Computed values

crystal & space group & method & remark & result \\
\hline
AgAu & R-3m & PET-OMat-S (machine-learned potential) & - & conventional cell volume (hexagonal axes, Z = 3) 107.0 Å³; volume per atom 17.83 Å³ \\
Cs$_2$Mn$_2$AsN & P4mm & r²SCAN & - & cell volume 186.4 Å³; number of formula units Z 1; volume per atom 31.06 Å³ \\
Cs$_2$NaPmCl$_6$ (cesium sodium promethium chloride) & Fm$\bar{3}$m & r2SCAN+rVV10 & - & unit-cell volume (40 atoms) 1251 Å³ \\
Sr$_3$Ta$_2$HfO$_9$ (strontium tantalum hafnium oxide) & P$\bar{3}$m1 & HSE06 & - & unit cell volume (15 atoms) 200.0 Å³ \\
MgNi2Sb & Fm-3m & WC & - & unit-cell volume 225.1 Å³; number of formula units Z 4 \\
VZrC2 & R-3m & r²SCAN & - & unit cell volume (hexagonal axes) 130.7 Å³; number of formula units Z 3 \\
LiGa & Fd-3m & GGA-PBEsol & doubtful & unit cell volume 232.9 Å³; number of formula units Z 8 \\
KFeSe$_2$ (potassium iron selenide) & C2/m & r²SCAN & - & cell volume 461.3 Å³; number of atoms in the cell 16; volume per atom 28.83 Å³ \\
C$_{15}$H$_{12}$ClNO$_5$ & P$\bar{1}$ & r2SCAN+rVV10 & - & unit cell volume (Z = 2) 675.9 Å³ \\
Sr-Cu-Ga compound SrCu$_2$Ga$_2$ & P4/nmm & MACE-MPA-0 (machine-learned potential) & - & unit cell volume 193.9 Å³; number of formula units Z 2 \\
ScAl$_3$N$_4$ (scandium aluminum nitride) & P3m1 & HSE06 & - & unit-cell volume 86.88 Å³; number of formula units Z 1; volume per atom 10.86 Å³ \\
LuNbN2 & P63/mmc & r²SCAN & - & volume of the conventional unit cell 93.62 Å³; number of atoms in the cell 8; volume per atom 11.70 Å³ \\
Ba$_2$InF$_7$ (barium indium fluoride) & Pna2$_1$ & r²SCAN & - & cell volume V 642.0 Å³; number of formula units Z 4; volume per atom 16.05 Å³ \\
Na$_4$InI$_5$ (sodium indium iodide) & Immm & GGA-PBEsol & - & unit cell volume 689.8 Å³; number of formula units Z 2 \\
Rh$_5$Sb$_3$ (rhodium antimonide) & Cmmm & r2SCAN+SOC & - & unit cell volume (Z = 2) 262.8 Å³ \\
ordered Ga$_{0.5}$Al$_{1.5}$PBi & R3m & HSE03 & - & unit cell volume (hexagonal axes) 622.4 Å³; number of atoms in the cell 24 \\